First-principles data

Calculations on Ti2W in P2_1/m with r2SCAN yield a mean Bader charge (Ti) of 0.72 e and a mean Bader charge (W) of -1.44 e.